{"compound": "ScBN₂", "space_group": "R-3m", "method": "DFT-r2SCAN", "crystallographic density Dx [g cm⁻³]": 2.96, "energy above the convex hull of competing phases [meV/atom]": 226, "cohesive energy per atom [eV per atom]": 6.50}
{"compound": "Ta4Os4Ir5Pt3", "space_group": "P-42m", "method": "DFT-PBE", "crystallographic density Dx [g cm⁻³]": 20.65, "cohesive energy per atom [eV per atom]": 7.99, "DOS at the Fermi level [per eV per atom]": 0.47}
{"compound": "BaAuSb", "space_group": "P6₃/mmc", "method": "r²SCAN+rVV10", "crystallographic density Dx [g cm⁻³]": 8.23, "energy above the convex hull of competing phases [meV/atom]": -127, "cohesive energy per atom [eV per atom]": 4.01, "DOS at the Fermi level [per eV per atom]": 0.03}
{"compound": "Cs₂InBiH₂", "space_group": "Imm2", "method": "DFT-r2SCAN", "crystallographic density Dx [g cm⁻³]": 5.11, "energy above the convex hull of competing phases [meV/atom]": -35, "cohesive energy per atom [eV per atom]": 2.17}
{"compound": "P₂SeS₂", "space_group": "Cm", "method": "DFT-r2SCAN", "crystallographic density Dx [g cm⁻³]": 2.35, "energy above the convex hull of competing phases [meV/atom]": 61, "cohesive energy per atom [eV per atom]": 3.16}
{"compound": "TlLuO2", "space_group": "R-3m", "method": "r²SCAN+rVV10", "crystallographic density Dx [g cm⁻³]": 10.38, "cohesive energy per atom [eV per atom]": 5.82}
{"compound": "LiGeI₃", "space_group": "R-3", "method": "optB86b-vdW", "crystallographic density Dx [g cm⁻³]": 4.69, "energy above the convex hull of competing phases [meV/atom]": 36}
{"compound": "LaPtSi", "space_group": "P-6m2", "method": "DFT-r2SCAN", "crystallographic density Dx [g cm⁻³]": 8.93, "energy above the convex hull of competing phases [meV/atom]": 33, "cohesive energy per atom [eV per atom]": 5.98, "DOS at the Fermi level [per eV per atom]": 0.65}